With r²SCAN, we obtain for Pd2Pt4Cu3 (P3m1) a bare plasma frequency ω_pl of 6.76 eV, an RMS Fermi velocity of 5.45 ×10⁵ m/s, a ρλ of 6.84 ×10⁻¹⁶ Ω m², a min. plasma freq. of 3.97 eV, a Drude plasma energy (maximum over directions) of 7.78 eV and a ρ_0λ along the best axis of 5.39 ×10⁻¹⁶ Ω m².
With GAM, we obtain for CdScCsBr6 (P312) (on the lattice of CsScCdCl6) a calculated energy band gap of 3.01 eV.
With r²SCAN, we obtain for Zn6PtPd (Fmmm) a real permittivity ε′ at 633 nm of -17 and an imaginary part of the dielectric function at 633 nm of 14.
Calculations on the (103) surface of T-La2CuO4 (I4/mmm) (ending in half a plane of O over O and La) with r²SCAN yield a magnetization integrated within the sphere around each topmost Cu atom of 0.42 μB.